Calculated properties

When CuNbO3F [P-1] is calculated with r2SCAN+U, the volume of the conventional unit cell (Z = 2) is 150.0 Å³.

We ran PBE+D4 on In2SSe2 [#156] and found that its unit-cell volume (5 atoms) is 123.4 Å³ and its volume per atom is 24.69 Å³.

We ran r2SCAN+rVV10 on Bi2FeCrO6 [#146] and found that its conventional cell volume (hexagonal axes, Z = 3) is 360.6 Å³.

We ran SevenNet-0 (machine-learned potential) on Ba2ZrTiO6 [#123] and found that its unit cell volume is 142.5 Å³ and its number of formula units Z is 1.

We ran DFT-PBE on La2Co3Ge5 [#72] and found that its cell volume (40 atoms) is 708.0 Å³.

When Mg2Pd2Zn [#71] is calculated with DFT-r2SCAN, the unit cell volume (10 atoms) is 170.7 Å³.

We ran r2SCAN+rVV10 on K2GeBr2Cl2 [#139] and found that its conventional cell volume is 432.0 Å³ and its number of atoms in the cell is 14.

We ran DFT-PBEsol on β-Li3TaO4 and found that its unit cell volume is 593.5 Å³ and its number of formula units Z is 8.

When Zr3NiIn2 [#164] is calculated with PET-OMat-S (machine-learned potential), the volume of the conventional unit cell (Z = 1) is 123.1 Å³.

When ScZn3 [#225] is calculated with BEEF-vdW, the cell volume is 264.3 Å³ and the number of atoms in the cell is 16.

When KSrLaWO6 [#216] is calculated with DFT-PBE, the unit cell volume is 637.2 Å³ and the number of atoms in the cell is 40.

When Ca2ZnSb2 [#72] is calculated with r2SCAN+rVV10, the cell volume is 558.4 Å³ and the number of atoms in the cell is 20.

We ran r2SCAN+rVV10 on Ca2P [#139] and found that its conventional cell volume (12 atoms) is 304.3 Å³.

We ran DFT-r2SCAN on CuOsF6 [#148] and found that its unit cell volume (hexagonal axes, 24 atoms) is 304.6 Å³.

When ScTeH [#187] is calculated with DFT-PBEsol, the cell volume V is 47.98 Å³, the number of formula units Z is 1 and the volume per atom is 15.99 Å³.

We ran DFT-r2SCAN on AgBaTeF [P4/nmm] and found that its volume of the unit cell (Z = 2) is 200.6 Å³.

We ran DFT-PBE on LiScAl6 [Fm-3m] and found that its unit cell volume is 541.6 Å³, its number of atoms in the cell is 32 and its volume per atom is 16.92 Å³.

We ran DFT-r2SCAN on Hf2Cr3Mn [C2/m] and found that its unit-cell volume (12 atoms) is 191.5 Å³.

We ran EAM (force field) on PtAu [P4/mmm] and found that its unit cell volume is 34.10 Å³, its number of atoms in the cell is 2 and its volume per atom is 17.05 Å³.

We ran DFT-HSE06 on NaAlSe2 [#140] and found that its unit cell volume is 370.1 Å³ and its number of atoms in the cell is 16.

When Y6NbO12 [#148] is calculated with DFT-PBEsol, the volume of the conventional unit cell (hexagonal axes) is 757.3 Å³, the number of formula units Z is 3 and the volume per atom is 13.29 Å³.

We ran DFT-r2SCAN on RbKNaSb [#164] and found that its cell volume is 315.9 Å³ and its number of formula units Z is 2.

We ran rev-vdW-DF2 on Pb4CdSe2Te3 [#160] and found that its unit cell volume (hexagonal axes) is 928.3 Å³ and its number of formula units Z is 3.

We ran DFT-r2SCAN on LaIr4B4 [P42/n] and found that its unit cell volume is 235.8 Å³ and its number of formula units Z is 2.

We ran r2SCANh on Li5CuSe3 [#156] and found that its volume of the unit cell (Z = 1) is 155.1 Å³.

When Pb2Zn3CdO6 [#5] is calculated with PBEsol+D3(BJ), the cell volume V (24 atoms) is 308.9 Å³.

When Ba2Ag4Sn3Pb [#115] is calculated with DFT-PBEsol, the cell volume V (10 atoms) is 262.9 Å³ and the volume per atom is 26.29 Å³.

We ran DFT-PBE on La2CuSi [#123] and found that its unit-cell volume (4 atoms) is 99.71 Å³.

We ran r2SCAN+rVV10 on TlPdNpS3 [#11] and found that its unit cell volume (Z = 2) is 299.0 Å³.

We ran rev-vdW-DF2 on InGa3Te2Se2 [P1] and found that its unit cell volume is 233.2 Å³ and its number of formula units Z is 1.

We ran optB88-vdW on Mg2AuCu3 [#166] and found that its unit cell volume (hexagonal axes) is 279.7 Å³ and its number of atoms in the cell is 18.

When LuNiSi3 [#65] is calculated with PBE+D3, the unit cell volume is 306.6 Å³ and the number of atoms in the cell is 20.